Calculated properties

ZrS3 (No. 11); HSE06+D3; shortest distance from Zr to its first shell of neighbours: 2.595 Å; longest distance from Zr to its first shell of neighbours: 2.715 Å
HfCuIn (No. 63); r²SCAN; interband ε2 (0.5 eV): 34; interband ε2 (0.75 eV): 25; interband ε2 (1 eV): 28; interband ε2 (1.25 eV): 23; interband ε2 (1.5 eV): 22; interband ε2 (2 eV): 23
BaSr3Ca2Mo2O12 (R3m); r²SCAN; refractive indices for light polarised (across c): 2.082; refractive indices for light polarised (along c): 2.070
MoNiPt2 (I4/mmm); r²SCAN; nearest neighbours (Mo–Ni): 2.69 Å; nearest neighbours (Pt–Pt): 2.69 Å
PoSe2 (No. 61); HSE06+D3; volume: 30.3 Å³/atom
MgHf5N6 (No. 12); r²SCAN; nearest neighbours (Mg–N): 2.21 Å; nearest neighbours (Hf–N): 2.23 Å
RbNbTe2 (No. 187); r²SCAN; lowest optical phonon at the zone centre (negative if imaginary): 65.67 cm⁻¹; mean lattice thermal conductivity at 300 K: 3.614 W/(m K); lattice thermal conductivity across the c axis at 300 K: 4.229 W/(m K); lattice thermal conductivity along the c axis at 300 K: 2.382 W/(m K); mean lattice thermal conductivity at 300 K with a single isotope of each element: 3.651 W/(m K)
hexagonal LiO (No. 194), +0.75% uniaxial strain along [1-100]; GGA-PBEsol; median energy of the optical transitions: 9.263 eV; energy relative to the unstrained cell: 0.110 meV/atom; uniaxial stress, positive in tension: 1.132 GPa
Sc3HfGa2C2 (No. 156); SevenNet-l3i5 (machine-learned potential); elastic constant C44: 61.24 GPa; Poisson's ratio (Hill average): 0.266; longitudinal speed of sound in a polycrystal: 5.362 km/s; transverse speed of sound in a polycrystal: 3.027 km/s; elastic Debye temperature: 389.2 K
ScNi4Au (No. 216); r²SCAN; mean field temperature: 190 K; Curie Weiss temperature: 190 K; magnon bandwidth: 511 meV
Ca5Sb3 (P63/mcm); r²SCAN+rVV10; resistivity times mean free path along worst axis: 598 ×10⁻¹⁶ Ω m²; spin polarisation of current: 17 %
YCu6Al5 (Fddd); r²SCAN; unscreened plasma energy of free electrons: 3.76 eV; least unscreened plasma energy over polarisations: 3.56 eV; lowest plasmon: 15.66 eV; plasmonic quality −ε1/ε2 at 633 nm: 0.06; sunlight absorbed by an opaque piece: 38 %; daylight through a 10 nm film: 18 %
BaSrCrAmO6 (No. 15); r²SCAN+U; energy above hull: 45 meV/atom; density: 7.46 g/cm³; formation energy with spin-orbit coupling: -2.940 eV/atom
HfZn4 (No. 74); r²SCAN; plasma frequency: 4.27 eV; rms Fermi velocity: 5.21 ×10⁵ m/s; resistivity times mean free path: 15.9 ×10⁻¹⁶ Ω m²; lowest plasma frequency: 4.13 eV; highest plasma frequency: 4.53 eV; resistivity times mean free path along best axis: 15.3 ×10⁻¹⁶ Ω m²
Y2AuZn3 (No. 99); HSE12; volume: 20.5 Å³/atom
Ta6CoGa2 (No. 189); r²SCAN (remark: metallic, and in good metals electrons carry most of the heat); bulk over shear modulus: 2.08; longitudinal sound speed: 4.89 km/s; transverse sound speed: 2.65 km/s; mean sound speed: 2.96 km/s; Debye temperature: 346 K; minimum lattice thermal conductivity: 0.88 W/(m K)
CH8BN (No. 62); r²SCAN+rVV10; energy above hull: 132 meV/atom; cohesive energy: 3.65 eV/atom; density: 0.89 g/cm³
CoPd (P4/nmm); GGA-PBEsol (remark: doubtful); magnetocrystalline anisotropy (positive for an easy axis): -0.093 meV/atom; magnetocrystalline anisotropy per volume (positive for an easy axis): -1.186 MJ/m³
MnFeNb4O12 (P21); r²SCAN+U; elastic constant (C11): 254 GPa; elastic constant (C12): 128 GPa; elastic constant (C13): 98.4 GPa; elastic constant (C22): 224 GPa; elastic constant (C23): 115 GPa; elastic constant (C33): 211 GPa
C12H20CoN10O6 (No. 2); r²SCAN+rVV10; energy above hull: 195 meV/atom; cohesive energy: 4.59 eV/atom; density: 1.69 g/cm³
CuSi2P3 (No. 44), electron carriers; r²SCAN with spin–orbit coupling (remark: The undoped crystal's own electrons and holes change the coefficient by 10 μV/K or more up to 10²⁰ per cm³ at 300 K, up to 10²⁰ at 600 K and up to 10²⁰ at 900 K, and the second set's often at heavier doping and lower temperature too. Those values hang on the overlap, and on giving electrons and holes the same relaxation time. r2SCAN can close a real gap. HSE06 gives these bands a gap of 0.27 eV); Seebeck coefficient at 900 K (doping 1e+18 per cm³): -40 μV/K; Seebeck coefficient at 900 K (doping 1e+19 per cm³): -43 μV/K; Seebeck coefficient at 900 K (doping 1e+20 per cm³): -74 μV/K; Seebeck coefficient at 900 K (doping 1e+21 per cm³): -103 μV/K
Sr2MgSbO6 (No. 148); r²SCAN; reflectance (450 nm): 5 %; reflectance (550 nm): 3 %; reflectance (633 nm): 1 %; reflectance (650 nm): 1 %
Ti5Ge3 (P-31m), Ga substituting for Ge, 1 in 18; r²SCAN+D3(BJ) (remark: doubtful: it includes the strain energy of another functional's geometry); substitution energy: 0.66 eV
CaZr2Ir3 (No. 123); r²SCAN; unscreened plasma energy of free electrons: 4.51 eV; least unscreened plasma energy over polarisations: 3.71 eV; lowest plasmon: 11.95 eV; plasmonic quality −ε1/ε2 at 633 nm: 0.26; sunlight absorbed by an opaque piece: 43 %; daylight through a 10 nm film: 38 %